Calculated properties

formula  space group  system  method  remark  result
Fe3Ga3Ge4  Im-3m, No. 229  -  r2SCAN  -  volume 15.2 A^3/atom
wurtzite GaN  P63mc  N on Ga's site  r²SCAN with HSE06 band edges  -  spectral width of the emission at T = 300 K (h⁺ capture, initial q = 0) 0.45 eV
La6OsI10  P-1  -  r²SCAN+rVV10 shifted to the HSE06 gap  -  computed optical absorption onset relative to Eg 0.09 eV; threshold energy for direct absorption of 10 per micrometer 2.01 eV; direct absorption coefficient at 589 nm 10 per μm; limiting efficiency of a 0.5-micrometre-thick solar cell based on the direct absorption spectrum 20.7 %
Ni3In7  Im-3m, No. 229  Pb incorporated on the In sublattice (4-fold site), sublattice concentration 1/28  r²SCAN+rVV10+SOC  -  electronic DOS in a window of about ±0.4 eV centered on the Fermi energy 0.265 states/eV per atom
Ca4Ag3Ge  R-3m, No. 166  uniaxial strain ε = -0.8% along [11-20]  r2SCAN  -  c lattice constant 25.69 Å; theoretical density 4.710 g/cm^3; average nearest-neighbour interatomic distance 3.114 Å; shortest Ge–X distance (X in the first shell) 3.128 Å; longest center-to-vertex distance in the Ge coordination polyhedron 3.148 Å; average transverse strain 0.214 %
Y2TiMoO8  I-4, No. 82  electron transport  HSE06 + spin-orbit coupling  -  max. power factor/τ (T = 300 K) 10 ×10¹⁰ W/(m K² s); max. power factor/τ (T = 600 K) 15 ×10¹⁰ W/(m K² s); max. power factor/τ (T = 900 K) 16 ×10¹⁰ W/(m K² s)
MgIn2SnO6  R3  +1% uniaxial strain along [1-100]  PBEsol  -  lowest optical phonon frequency at Γ (imaginary shown as negative) 132.8 1/cm; mean clamped-ion dielectric constant 4.531; long-wavelength index of refraction (isotropic average) 2.129
Si2CN4  Aea2, No. 41  under uniaxial strain of +2.4% in the [100] direction, other dimensions fixed  PET-MAD-S 1.6 (machine-learned potential)  -  energy difference ΔE with respect to the unstrained lattice 4.082 meV/atom; axial stress under uniaxial loading (tensile positive) 4.198 GPa
Sc4NiPd2Ag  R-3m, No. 166  -  r2SCAN  -  per-atom electron population of the occupied Sc(3d) states 1.8; Sc 3d-band center vs. EF (occupied states) -2.17 eV; per-atom electron population of the occupied Ni(3d) states 8.9; Ni 3d-band center vs. EF (occupied states) -1.98 eV; per-atom electron population of the occupied Pd(4d) states 9.3; Pd 4d-band center vs. EF (occupied states) -3.72 eV
Cu2HfIn  P6_3/mmc, No. 194  -  r2SCAN  -  bare conduction-electron plasma energy Ep 3.79 eV; lowest principal unscreened plasma frequency 3.59 eV; position of the lowest plasmon resonance 13.66 eV; total solar absorptance of an opaque surface 48 %; VLT (10 nm film) 19 %; hyperbolic window width 0.00 eV
MgCu2SiSeTe3  Cm, No. 8  under biaxial strain of +2.25% in the (001) plane, other dimensions fixed  HISS  -  lowest optical phonon frequency at Γ (imaginary shown as negative) 58.58 1/cm
Sn2Si3Ge3  Cm, No. 8  -  LDA  doubtful: the gap is so narrow that the bands may be inverted  me* 0.27 m_0